Computed values

HSE06 with r2SCAN's spin-orbit shift gives WTeS/MoTeSe bilayer a calculated energy gap of MoTeSe of 1.592 eV and a calculated energy gap of WTeS of 1.649 eV.
HSE06 with r2SCAN's spin-orbit shift predicts that WSi2N4 on ZnPS3 has a calculated energy gap of ZnPS3 of 3.43 eV and a calculated energy gap of WSi2N4 of 2.73 eV.
HSE06 with r2SCAN's spin-orbit shift gives HfSe3/GaS bilayer a calculated energy gap of GaS of 3.30 eV and a calculated energy gap of HfSe3 of 1.05 eV.
HSE06 with r2SCAN's spin-orbit shift gives In2Se3-tet/TeO2 bilayer a calculated energy gap of TeO2 of 3.67 eV and a calculated energy gap of In2Se3-tet of 1.50 eV.
HSE06 with r2SCAN's spin-orbit shift predicts that ZrS2/PtSeTe bilayer (remark: unreliable, as it has next to no gap) has a calculated energy gap of PtSeTe of 1.13 eV and a calculated energy gap of ZrS2 of 1.98 eV.
HSE06 with r2SCAN's spin-orbit shift gives WTe2 on PtS2 a calculated energy gap of PtS2 of 2.621 eV and a calculated energy gap of WTe2 of 1.139 eV.
HSE06 with r2SCAN's spin-orbit shift predicts that TiNBr on ZnPS3 has a calculated energy gap of ZnPS3 of 3.430 eV and a calculated energy gap of TiNBr of 1.597 eV.
HSE06 with r2SCAN's spin-orbit shift gives AlOCl/CdPSe3 bilayer a calculated energy gap of CdPSe3 of 2.37 eV and a calculated energy gap of AlOCl of 7.51 eV.
HSE06 with r2SCAN's spin-orbit shift predicts that arsenene/MoS2 bilayer has a calculated energy gap of MoS2 of 2.074 eV and a calculated energy gap of arsenene of 2.117 eV.
HSE06 with r2SCAN's spin-orbit shift predicts that WTeSe/Mo0.25W0.75Se2 bilayer has a calculated energy gap of Mo0.25W0.75Se2 of 1.741 eV and a calculated energy gap of WTeSe of 1.493 eV.
HSE06 with r2SCAN's spin-orbit shift gives PtSSe/GeI2 bilayer a calculated energy gap of GeI2 of 2.66 eV and a calculated energy gap of PtSSe of 2.11 eV.
HSE06 with r2SCAN's spin-orbit shift gives PtS2/WSSe bilayer a calculated energy gap of WSSe of 1.90 eV and a calculated energy gap of PtS2 of 2.62 eV.
HSE06 with r2SCAN's spin-orbit shift gives SnS2 on Mo0.5W0.5Se2 a calculated energy gap of Mo0.5W0.5Se2 of 1.76 eV and a calculated energy gap of SnS2 of 2.46 eV.
HSE06 with r2SCAN's spin-orbit shift predicts that WS2/BiITe bilayer has a calculated energy gap of BiITe of 1.17 eV and a calculated energy gap of WS2 of 2.04 eV.